NiPt in I41/amd, double counting: fixed, bands: pbesol, kelvin: 600; PBEsol+DMFT at 600 K with a fixed double counting, paramagnetic; paramagnet's gap by DMFT: 0.0 eV; mass enhancement by DMFT: 1.51; electronic heat capacity coefficient γ by DMFT, per formula unit: 16.3 mJ/(mol K²); paramagnet's largest lasting local moment along one axis by DMFT: 0.30 μB; largest instantaneous local moment along one axis by DMFT: 1.06 μB [lab value: Pt0.5Ni0.5 (alloy, disordered fcc, Fm-3m): band gap 0 eV (a metal, no gap), Sommerfeld coefficient 12.81 mJ/(mol K²) (polycrystal, disordered, low-temperature specific heat)]
H-phase Ti2AlC; r2SCAN+DMFT at 600 K with a fixed double counting, paramagnetic; paramagnet's gap by DMFT: 0.0 eV; mass enhancement by DMFT: 1.11; electronic heat capacity coefficient γ by DMFT, per formula unit: 3.1 mJ/(mol K²); largest instantaneous local moment along one axis by DMFT: 1.54 μB; paramagnet's largest lasting local moment along one axis by DMFT: 0.07 μB [lab value: band gap 0 eV (MAX phase, a metal, no gap), Sommerfeld coefficient 4.6 mJ/(mol K²) (MAX phase, low-temperature heat capacity)]
monoclinic NbTe2 in C2/m; r2SCAN+DMFT at 600 K with a fixed double counting, paramagnetic; paramagnet's gap by DMFT: 0.0 eV; mass enhancement by DMFT: 1.10; electronic heat capacity coefficient γ by DMFT, per formula unit: 2.9 mJ/(mol K²); largest instantaneous local moment along one axis by DMFT: 1.72 μB; paramagnet's largest lasting local moment along one axis by DMFT: 0.10 μB [lab value: band gap 0 eV (a metal, no gap), Sommerfeld coefficient 3 mJ/(mol K²)]
CsCl-type ScCo; r2SCAN+DMFT at 600 K with a fixed double counting, paramagnetic; paramagnet's gap by DMFT: 0.0 eV; electronic heat capacity coefficient γ by DMFT, per formula unit: 2.4 mJ/(mol K²) [lab value: band gap 0 eV (CsCl type, a metal, no gap), Sommerfeld coefficient 2.96 mJ/(mol K²) (CsCl type)]